DFT results

When MgScTi (space group P4/nmm, No. 129) is calculated with r2SCAN-L, the unit cell volume (6 atoms) is 124.6 Å³.
When Ta₂Hf₅ (space group I4/mmm, No. 139) is calculated with r2SCAN, the unit cell volume (Z = 2) is 296.6 Å³.
When rock-salt UN is calculated with PBE, the conventional cell volume (Z = 4) is 115.0 Å³.
When InMn₇O₁₂ (space group C2/m, No. 12) is calculated with PBE+U, the unit cell volume is 429.2 Å³ and the number of atoms in the cell is 40.
When chalcopyrite-type NaPN₂ is calculated with PBEsol, the unit cell volume (16 atoms) is 172.9 Å³.
When Be₂Ge₂AsP₃ (space group C2, No. 5) is calculated with r2SCAN, the unit cell volume (16 atoms) is 288.3 Å³.
When Mo₂S₃Se (space group P3m1, No. 156) is calculated with PBE+rVV10L, the unit cell volume is 112.8 Å³, the number of formula units Z is 1 and the volume per atom is 18.79 Å³.
We ran PET-MAD-S 1.6 (machine-learned potential) on Al₃N₂As (space group I4̄m2, No. 119) and found that its unit-cell volume is 164.5 Å³ and its number of atoms in the cell is 12.
When PbSi₂O₅ (space group Pmn2₁, No. 31) is calculated with PBE, the unit cell volume is 255.8 Å³ and the number of formula units Z is 2.
When CuRh₃Al₄ (space group Pmmm, No. 47) is calculated with HSE06, the unit cell volume is 105.2 Å³ and the number of formula units Z is 1.
When Co₂Al₅ (space group P6₃/mmc, No. 194) is calculated with r2SCAN, the conventional cell volume (28 atoms) is 377.4 Å³.
We ran r2SCAN+rVV10 on CsInTe2 (space group I4/mcm) and found that its unit cell volume is 621.4 Å³ and its number of atoms in the cell is 16.
When Ta3W2Co (space group P4/mmm) is calculated with r2SCAN+rVV10, the unit-cell volume is 94.94 Å³, the number of atoms in the cell is 6 and the volume per atom is 15.82 Å³.
When MgZnGe₂As₄ (space group P222₁, No. 17) is calculated with r2SCAN+rVV10, the unit cell volume (16 atoms) is 373.4 Å³.
When Cd2ZnSe3 (space group P3m1) is calculated with PBE+D3, the volume of the unit cell (Z = 1) is 159.3 Å³.
We ran r2SCAN on Rh2Al2Sn (space group P-3m1) and found that its cell volume V is 83.62 Å³, its number of atoms in the cell is 5 and its volume per atom is 16.72 Å³.
We ran PBE on monoclinic Ga2S3 (space group Cc) and found that its unit cell volume is 457.4 Å³, its number of formula units Z is 4 and its volume per atom is 22.87 Å³.
When TaPSe (space group Immm, No. 71) is calculated with optB86b-vdW, the unit cell volume (12 atoms) is 209.6 Å³ and the volume per atom is 17.47 Å³.
We ran PBEsol on MoPt₂Cu (space group P4/mmm, No. 123) and found that its cell volume V is 56.27 Å³ and its number of atoms in the cell is 4.
We ran rVV10 on V2Se (space group P4/nmm) and found that its conventional cell volume (Z = 2) is 98.36 Å³.
When RaMg₂SeS₂ (space group Immm, No. 71) is calculated with r2SCAN, the volume of the conventional unit cell (12 atoms) is 300.0 Å³.
We ran r2SCAN+U on CaFe₃Si₄O₁₂ (space group C2, No. 5) and found that its volume of the unit cell is 447.6 Å³ and its number of atoms in the cell is 40.
We ran GFN1-xTB (tight binding) on Nb8Tl (space group Fmmm) (remark: doubtful: it relaxed to a cell whose proportions differ from the given one's by over 8%) and found that its unit cell volume is 825.7 Å³ and its number of atoms in the cell is 36.
When ScFeCo₂ (space group R3̄m, No. 166) is calculated with r2SCAN, the volume of the conventional unit cell (hexagonal axes, 36 atoms) is 489.2 Å³.